{"compound": "PtWCl₆", "space_group": "P1̄, no. 2", "method": "r²SCAN+rVV10", "unit cell volume [Å³]": 382.1, "number of formula units Z": 2, "volume per atom [Å³]": 23.88}
{"compound": "PbAg₄Sb₂", "space_group": "R3̄m, no. 166", "method": "PBE", "unit cell volume (hexagonal axes, Z = 3) [Å³]": 495.7}
{"compound": "HfTi₂Ga", "space_group": "P4/mmm, no. 123", "method": "PET-MAD-S 1.6 (machine-learned potential)", "unit cell volume [Å³]": 69.46, "number of formula units Z": 1}
{"compound": "Ba2RuNbO6", "space_group": "P4/mmm", "method": "LDA", "unit cell volume (10 atoms) [Å³]": 127.5}
{"compound": "tavorite LiV(PO₄)F", "method": "r²SCAN+U", "unit cell volume [Å³]": 174.6, "number of formula units Z": 2, "volume per atom [Å³]": 10.91}
{"compound": "Ni₆Ga₄AlIn", "space_group": "I4/mmm, no. 139", "method": "PET-OMat-S (machine-learned potential)", "unit cell volume (24 atoms) [Å³]": 308.7, "volume per atom [Å³]": 12.86}
{"compound": "MoNi4", "space_group": "I4/m", "method": "r2SCAN", "unit cell volume (Z = 2) [Å³]": 113.2}
{"compound": "SrCu₂GeS₄", "space_group": "P3₁21, no. 152", "method": "HSE06", "unit cell volume [Å³]": 504.2, "number of formula units Z": 3}
{"compound": "AuPt₃", "space_group": "I4/mmm, no. 139", "method": "BEEF-vdW", "unit cell volume (8 atoms) [Å³]": 132.3}
{"compound": "As₂Se₂S", "space_group": "C2/m, no. 12", "method": "HSE06+D3", "unit cell volume [Å³]": 436.0, "number of atoms in the cell": 20}
{"compound": "MgWO4", "space_group": "C2/m", "method": "r²SCANh", "unit cell volume [Å³]": 601.4, "number of atoms in the cell": 48}
{"compound": "TiRu₄Al₃", "space_group": "P4/mmm, no. 123", "method": "PET-OMat-S (machine-learned potential)", "unit cell volume [Å³]": 110.8, "number of formula units Z": 1}
{"compound": "rhombohedral MgNbF₆", "method": "r2SCAN", "unit cell volume (hexagonal axes) [Å³]": 353.8, "number of atoms in the cell": 24}
{"compound": "Sc₃Zn₇Al₂", "space_group": "R3̄m, no. 166", "method": "r2SCAN", "unit cell volume (hexagonal axes) [Å³]": 588.6, "number of formula units Z": 3, "volume per atom [Å³]": 16.35}
{"compound": "ordered Ga₁.₇₅Al₀.₂₅NP", "space_group": "P3m1, no. 156", "method": "PET-OMat-S (machine-learned potential)", "unit cell volume [Å³]": 254.4, "number of atoms in the cell": 16}
{"compound": "Sc₃Sb₂Se", "space_group": "P3̄m1, no. 164", "method": "TM", "unit cell volume [Å³]": 138.9, "number of formula units Z": 1, "volume per atom [Å³]": 23.15}
{"compound": "Cd6S3Se2Te", "space_group": "P-4m2", "method": "LDA", "unit cell volume (12 atoms) [Å³]": 321.9}
{"compound": "YGaAlN3", "space_group": "Imm2", "method": "PET-OMat-S (machine-learned potential)", "unit cell volume [Å³]": 133.9, "number of atoms in the cell": 12}
{"compound": "Na₄SeO₅", "space_group": "P1̄, no. 2", "method": "PBE", "unit cell volume [Å³]": 255.7, "number of formula units Z": 2}
{"compound": "Li₂SrNb₂Se₇", "space_group": "I4/mmm, no. 139", "method": "PBEsol", "unit cell volume [Å³]": 538.3, "number of formula units Z": 2}
{"compound": "La2Cu2O5", "space_group": "Pbam", "method": "r²SCAN+U", "unit cell volume (36 atoms) [Å³]": 456.1}
{"compound": "beta-V2N", "space_group": "P-31m", "method": "r2SCAN", "unit cell volume (Z = 3) [Å³]": 92.98}
{"compound": "CoCu2Al", "space_group": "P4/mmm", "method": "PBE", "unit cell volume (4 atoms) [Å³]": 49.17}
{"compound": "CuHfTiSb₃", "space_group": "Pmm2, no. 25", "method": "PBEsol", "unit cell volume (Z = 1) [Å³]": 120.5}